DFT results

According to r²SCAN+SOC, PdCu2Sn4 in R-3m has a unit cell volume (hexagonal axes) of 427.7 Å³ and a number of atoms in the cell of 21.
According to r²SCAN+rVV10, Na3GdI3Br3 in R3 has a unit cell volume (hexagonal axes, 30 atoms) of 1016 Å³ and a volume per atom of 33.85 Å³.
According to GGA-PBEsol, cubic CoSe2 in Pa-3 has a unit cell volume (Z = 4) of 188.2 Å³.
At the rev-vdW-DF2 level, Pt3S4TeSe in Cm shows a unit cell volume of 378.5 Å³ and a number of atoms in the cell of 18.
At the r²SCAN+SOC level, Pd3Zn in Pmmm shows a unit cell volume (4 atoms) of 58.10 Å³.
At the GGA-PBEsol level, LaY2AlO6 in Cmc21 shows a unit cell volume of 543.4 Å³ and a number of formula units Z of 4.
According to r²SCAN, Tl2Mn5Se6 in F222 has a unit cell volume of 1424 Å³ and a number of formula units Z of 4.
According to SevenNet-0 (machine-learned potential), CsCl-type tin antimonide has a unit cell volume (Z = 1) of 55.45 Å³.
At the r²SCAN level, WHfSi in I4mm shows a unit cell volume of 100.0 Å³ and a number of formula units Z of 2.
According to r²SCAN, BeP2O6 (beryllium metaphosphate) in P21/c has a unit cell volume (36 atoms) of 418.0 Å³ and a volume per atom of 11.61 Å³.
At the MACE-MPA-0 (machine-learned potential) level, W3Hf4MoSi8 in Pm (remark: doubtful: it relaxed to a cell whose proportions differ from the given one's by over 8%) shows a unit cell volume (16 atoms) of 250.1 Å³ and a volume per atom of 15.63 Å³.
According to GGA-PBE, TiCrGe in P-62m has a unit cell volume of 131.5 Å³, a number of formula units Z of 3 and a volume per atom of 14.61 Å³.
At the MACE-MPA-0+D3(BJ) (machine-learned potential) level, HfZrTi2O8 in I-4m2 shows a unit cell volume (24 atoms) of 296.6 Å³ and a volume per atom of 12.36 Å³.
At the r²SCAN level, FeTa4S8 in P63/mmc shows a unit cell volume of 472.2 Å³ and a number of formula units Z of 2.
At the r²SCAN level, Ba2Au3In4Sb in P-4m2 shows a unit cell volume of 274.5 Å³, a number of atoms in the cell of 10 and a volume per atom of 27.45 Å³.
At the r²SCAN level, K3TaO8 in I-42m shows a unit cell volume of 360.7 Å³ and a number of formula units Z of 2.
At the GGA-PBEsol level, Li5In4 in P-3m1 shows a unit cell volume of 168.7 Å³, a number of formula units Z of 1 and a volume per atom of 18.75 Å³.
At the r²SCAN level, KAuH6 in R-3m shows a unit cell volume (hexagonal axes, 24 atoms) of 311.5 Å³.
At the r²SCAN level, Fe7Co11 in Cmmm shows a unit cell volume of 406.4 Å³ and a number of atoms in the cell of 36.
According to DFT-LDA, scheelite-type scandium vanadate in I41/a has a unit cell volume (Z = 4) of 237.6 Å³.
At the TPSS level, Ti2Mn in I4/mmm shows a unit cell volume (6 atoms) of 85.18 Å³.
At the r²SCAN level, KGeSb in R3m shows a unit cell volume (hexagonal axes, 9 atoms) of 289.2 Å³.
According to GGA-PBEsol, TiNbFe in Imma has a unit cell volume (Z = 4) of 179.3 Å³.
At the SevenNet-0 (machine-learned potential) level, MgHgSi2As4 in Ama2 shows a unit cell volume of 805.6 Å³, a number of formula units Z of 4 and a volume per atom of 25.17 Å³.